{"compound": "Ge1 Se1 Sn1 Te1", "space_group": "P4mm", "system": "at 1.5 GPa", "method": "PBEsol", "lattice constant a [Å]": 4.156, "lattice constant c [Å]": 6.083, "density [g/cm³]": 6.290, "mean distance to the nearest neighbour [Å]": 2.759, "shortest distance from Ge to its first shell of neighbours [Å]": 2.567, "longest distance from Ge to its first shell of neighbours [Å]": 2.567}
{"compound": "Ba3NiIr2O9", "space_group": "P63/mmc", "method": "r2SCAN", "nearest neighbours (Ir–O) [Å]": 1.94, "nearest neighbours (Ni–O) [Å]": 2.05, "nearest neighbours (Ba–O) [Å]": 2.88}